compound; symmetry; system; theory; remark; result; experiment
Rb2NaTa3O9; P-3m1; on the lattice of K2NaTa3O9; DFT (PBEsol); without LO-TO splitting; highest Γ-point phonon frequency 913 cm^-1; -
Cs2NaLuI6; Fm-3m; -; r2SCAN+rVV10; -; E_f -1.65 eV per atom; -
SrPbO3; Imma; -; DFT (PBEsol); -; effective mass of electrons 0.42 m0; -
Na3Cd2FeO6; C2/m; -; r2SCAN+U; -; "mean Bader atomic volume of sodium 8.1 Å^3; mean Bader atomic volume of cadmium 14.5 Å^3; mean Bader atomic volume of iron 6.6 Å^3; mean Bader atomic volume of oxygen 13.9 Å^3"; -
Na3SbO4; P2/c; electrons; r2SCAN with spin–orbit coupling; -; "peak relaxation-time-normalized power factor at 300 K 2.6 ×10¹⁰ W/(m K² s); peak relaxation-time-normalized power factor at 600 K 7.2 ×10¹⁰ W/(m K² s); peak relaxation-time-normalized power factor at 900 K 13 ×10¹⁰ W/(m K² s)"; -
TaAgInSn; Pmmm; -; OFR2; -; "mean density of states in a window of roughly ±0.2 eV centred on E_F 0.642 states/eV per atom; avg. Fermi velocity v_F 4.373 10⁵ m/s"; -
SrLaAuSeS2; Cmcm; -; r2SCAN and r2SCAN+rVV10; -; "ε_inf 6.47; lattice contribution to the permittivity ε_latt 10.5; optical refractive index 2.54; double refraction 0.203; sub-bandgap reflectance 0.190; electronic dipole polarizability 23.6 Å³ per formula unit"; -
Ra2SrSe3; P-3m1; -; HSE06 hybrid DFT; -; calculated electronic band gap 2.96 eV; -
PbICl; Pnma; Pb 4f, reference: lead, in space group 225; r2SCAN meta-GGA; -; "binding energy with respect to the top of the valence band 137.01 eV; core-level shift 0.11 eV; initial-state shift -1.09 eV; screening correction to the initial-state core-level shift 1.20 eV"; -
Ag2CdGeSe4; I-4; -; BLYP; doubtful: it includes the strain energy of another functional's geometry; E_f -0.32 eV per atom; -
Ni8GaAs2; C2/m; -; r2SCAN meta-GGA; -; "Ni 3d partial density of states at the Fermi level per eV per Ni atom 0.75; Ga 4s partial density of states at the Fermi level per eV per Ga atom 0.051; Ga 4p partial density of states at the Fermi level per eV per Ga atom 0.21; As 4s partial density of states at the Fermi level per eV per As atom 0.060; As 4p partial density of states at the Fermi level per eV per As atom 0.32"; -
Ti3WZn2; P4/mmm; -; r2SCAN meta-GGA; -; E_f -0.17 eV per atom; -
Sr6RhAg2; P2_1/c; -; r2SCAN meta-GGA; metallic, and in good metals electrons carry most of the heat; "B/G ratio 2.35; longitudinal speed of sound 2.74 km/s; transverse wave speed c_T 1.43 km/s; mean sound velocity v_m 1.60 km/s; θ_Debye 141 K; theoretical minimum κ_L 0.27 W/(m K)"; -
C2H2Cl4; P2_12_12_1; -; r2SCAN+rVV10; -; "energy above the hull (EAH) 85 meV/atom; E_coh per atom 3.50 eV per atom; mass density 2.00 g/cm^3"; -
Rb4Ge3B6O17; Cc; -; r2SCAN shifted to the HSE06 gap; -; "lowest photon energy with direct absorption coefficient α_dir ≥ 1 μm⁻¹ 6.65 eV; calculated E_onset − E_g 0.71 eV; lowest photon energy with direct absorption coefficient α_dir ≥ 10 μm⁻¹ 7.48 eV; linear absorption coefficient (direct transitions, 589 nm) 0.00 per μm; η_max of an ideal 0.5 μm thick solar cell (direct transitions only) 0.0 %"; -
Ba5Ga5Bi; P-6m2; -; r2SCAN meta-GGA; -; "Ba 5d partial density of states at the Fermi level per eV per Ba atom 0.30; Ga 4s partial density of states at the Fermi level per eV per Ga atom 0.022; Ga 4p partial density of states at the Fermi level per eV per Ga atom 0.15; Bi 6s partial density of states at the Fermi level per eV per Bi atom 0.008; Bi 6p partial density of states at the Fermi level per eV per Bi atom 0.022"; -
Sc2CSe; R3m; (11-20) surface, 5.6 Å film; HSE06 hybrid DFT; -; calculated minimum direct band gap 1.610 eV; -
zinc-blende AgI; -; -; RPBE; -; E_f -0.31 eV per atom; formation enthalpy -14.91 kcal/mol (zinc blende (γ))
beta-Mn3Al9Si; -; -; r2SCAN meta-GGA; -; "α_V/3 at 300 K 11.9 10⁻⁶/K; average linear CTE (300–1000 K) 13.0 10⁻⁶/K; α_L (full QHA, 300 K) 12.6 10⁻⁶/K; electronic part of the thermal expansion -0.1 10⁻⁶/K; thermodynamic Gruneisen parameter (300 K) 1.60; thermal pressure slope α_V·K_T at 300 K 4.1 MPa/K"; -
MoPt2-type WPt2; -; -; r2SCAN meta-GGA; -; "lightness (L*) 79; a* value 0.00; color parameter b* -3; C* (CIELAB color) 3"; -
RbInAl2Cl8; R-3; -; HSE06 hybrid DFT; -; "calculated lowest direct bandgap 5.13 eV; calculated band gap including spin-orbit coupling 5.06 eV"; -
HgAuSe; C2/m; -; HSE06 hybrid DFT; -; calculated electronic band gap 0.78 eV; -
RuGa2; Fddd; P = 1.5 GPa; MS2; -; volume 13.7 Å3/atom; -
Ag5MgBeAl5Te12; P1; -; HSEsol; -; calculated electronic band gap 2.20 eV; -
CsSbSe2; P2_1/c; (110) facet, outermost layer CsSe, subsurface SbSe, from the bulk band edges; r2SCAN+rVV10; -; surface ionisation energy 4.31 eV; -
Rh(Se2O5)(SeO4); Cc; -; r2SCAN meta-GGA; -; "minimum selenium–oxygen bond distance d_min 1.61 angstrom; minimum rhodium–oxygen bond distance d_min 1.94 angstrom"; -
SrCo3(P2O7)2; P2_1/c; at T = 300 K; r2SCAN+U; -; "median MFP of heat-carrying phonons 27 nm; median group velocity of heat-carrying phonons 3.2 km/s; median heat-carrier lifetime 7.4 ps"; -
Ni5GeS2; I4/mmm; neutral germanium antisite on the sulfur site, 32 atoms per supercell; rVV10; -; mean density of states in a window of roughly ±0.4 eV centred on E_F 0.602 states/eV per atom; -
IrP2; P2_1/c; (010) facet, thickness t = 14.5 Å; HSE06 hybrid DFT; -; calculated minimum direct band gap 0.686 eV; -
MnSbSe2Br; Pnma; -; r2SCAN+rVV10; -; E_f -0.71 eV per atom; -
RbEu3F10; Fm-3m; at 300 K; r2SCAN meta-GGA; -; "wavenumber below which modes carry 50% of the heat in a polycrystal with 100 nm grains 47 cm^-1; wavenumber below which modes carry 90% of the heat in a polycrystal with 100 nm grains 179 cm^-1"; -
Y2ScRhAl3Si2; Amm2; -; r2SCAN meta-GGA; -; avg. Im ε_inter for λ from 800 to 2500 nm 17; -